Computed values

Within rSCAN, AlPGeS in P3m1 is found to have a mh* (harmonic average over directions) of 0.503 m₀.

Er3CuGeS7 in P63 (at 300 K) was studied in r2SCAN, where its lattice component of thermal conductivity (κl) equals 1.8 W/(m K), its isotopically pure κph equals 1.9 W/(m K), its polycrystalline lattice thermal conductivity (100 nm grain size) equals 1.3 W/(m K), its thermal diffusivity α (lattice only) equals 0.98 mm²/s, its ρc_v equals 1.88 MJ/(m³ K) and its anharmonic phonon linewidth as a percentage of phonon frequency (weighted by heat capacity) equals 2.2.

Within r2SCAN+rVV10 shifted to the HSE06 gap, trigonal Te in P3121 is found to have a n(0) of 5.37, a clamped-ion dielectric permittivity ε(∞) of 28.9, an index of refraction n for 589 nm light of 6.99, a long-wavelength Δn of 1.193, a refractive-index anisotropy at 589 nm of 0.237 and a direct absorption onset at α = 1 μm⁻¹ of 0.68 eV. As measured, it has a refractive index of 4.8 (single crystal, at 10600 nm, light polarisation listed as parallel, [100] acoustic wave), an electronic permittivity of 23 (in the basal plane, 298 K) and a size of the birefringence of 1.45 (single crystal).

ScNbO4 in C2/m was studied in r2SCAN, where its E_above_hull equals 21 meV per atom, its cohesive energy Ec equals 6.98 eV per atom and its ρ equals 4.08 g/cc.

BaZn2Sn2 in I4/mmm was studied in r2SCAN, where its absorption cross section per particle volume (C_abs/V) for a small sphere immersed in water, 400 to 700 nm equals 14 μm²/μm³ and its absorption cross section per particle volume (C_abs/V) for a small sphere immersed in water, 700 to 1350 nm equals 4.1 μm²/μm³.

CsBe4P3 in P4/mmm was studied in r2SCAN, where its lowest zone-centre optic mode frequency (negative when imaginary) equals 75.86 1/cm, its average lattice thermal conductivity at 300 K equals 9.725 W/(m K), its κL (⊥ c, 300 K) equals 12.94 W/(m K), its c-axis lattice thermal conductivity at 300 K equals 3.294 W/(m K) and its mean phonon thermal conductivity κph at 300 K, excluding phonon-isotope scattering equals 9.725 W/(m K).

Within r2SCAN+rVV10, SnHPO3 in Cc (at 300 K) is found to have a cutoff frequency for 50% of the phonon heat transport in 100 nm grains of 43 1/cm and a cutoff frequency for 90% of the phonon heat transport in 100 nm grains of 133 1/cm.

Within r2SCAN, BaCuBS3 in C2/m is found to have a mean Bader charge on barium atoms of 1.54 e, a mean Bader charge on copper atoms of 0.40 e, a mean Bader charge on boron atoms of 1.73 e and a mean Bader charge on sulfur atoms of -1.22 e.